Within r2SCAN+D3(BJ), Re<sub>2</sub>S<sub>3</sub>Se (space group R3m) is found to have a cell volume (hexagonal axes) of 675.3 Å³ and a number of formula units Z of 6.